Computed values

Q: What does r2SCAN give for triclinic BaTa₂F₁₂ (space group P1) (remark: signs depend on the cell's orientation)?
A: The piezo constant e11 is 0.16 C/m2, the piezo constant e12 is -0.06 C/m2, the piezo constant e13 is 0.00 C/m2, the piezo constant e14 is -0.04 C/m2, the piezo constant e15 is -0.03 C/m2 and the piezo constant e16 is 0.04 C/m2.

Q: What does r²SCAN+U and HSE06 give for MnSc2VO6 (space group P1) (remark: signs depend on the cell's orientation)?
A: The piezo constant e21 is -0.17 C/m2, the piezo constant e22 is 0.13 C/m2, the piezo constant e23 is -0.09 C/m2, the piezo constant e24 is 0.23 C/m2, the piezo constant e25 is -0.11 C/m2 and the piezo constant e26 is 0.18 C/m2.

Task: estimate the r²SCAN+rVV10 and r²SCAN result for rhombohedral CaYAsSe (space group R3m) (remark: signs depend on the cell's orientation).
Answer: piezo constant e15 -0.13 C/m2, piezo constant e22 0.08 C/m2, piezo constant e31 -0.01 C/m2 and piezo constant e33 0.07 C/m2

Q: What does r²SCAN+U and HSE06 give for orthorhombic LiMnP₃O₉ (space group P2₁2₁2₁) (remark: signs depend on the cell's orientation)?
A: The piezo constant e14 is 0.07 C/m2, the piezo constant e25 is 0.03 C/m2 and the piezo constant e36 is 0.10 C/m2.

Q: What does r²SCAN+rVV10 and r²SCAN give for tetragonal Ga₂TeSe₂ (space group I4₁md) (remark: signs depend on the cell's orientation)?
A: The piezo constant e15 is -0.04 C/m2, the piezo constant e31 is -0.09 C/m2 and the piezo constant e33 is 0.04 C/m2.

Q: What does r2SCAN give for hexagonal BaCa₂In₆O₁₂ (space group P6̄) (remark: signs depend on the cell's orientation)?
A: The piezo constant e11 is -0.06 C/m2 and the piezo constant e22 is 0.25 C/m2.

Task: estimate the r2SCAN result for SrCaSn2O6 (space group Pmn21) (remark: signs depend on the cell's orientation).
Answer: piezo constant e15 -0.25 C/m2, piezo constant e24 -0.05 C/m2, piezo constant e31 0.14 C/m2, piezo constant e32 -0.02 C/m2 and piezo constant e33 -0.29 C/m2

Q: What does r²SCAN+rVV10 and r²SCAN give for monoclinic SeS (selenium monosulfide) (space group C2) (remark: signs depend on the cell's orientation)?
A: The piezo constant e14 is 0.11 C/m2, the piezo constant e16 is 0.13 C/m2, the piezo constant e21 is 0.10 C/m2, the piezo constant e22 is 0.14 C/m2, the piezo constant e23 is 0.15 C/m2 and the piezo constant e25 is 0.16 C/m2.